First-principles data

| Crystal | Space group | Functional | Remark | Result |
|---|---|---|---|---|
| Sc5Sn3 | P63/mcm | PBEsol | - | unit cell volume (16 atoms) 362.9 Å³ |
| FeGaPb | F-43m | LDA | not the ground state | unit-cell volume 215.5 Å³; number of formula units Z 4 |
| Ti2CN | P3m1 | PET-MAD-S 1.6 (machine-learned potential) | - | unit cell volume 118.7 Å³; number of atoms in the cell 12; volume per atom 9.889 Å³ |
| YAg2Al3 | P6/mmm | LDA | - | unit cell volume 326.7 Å³; number of atoms in the cell 18 |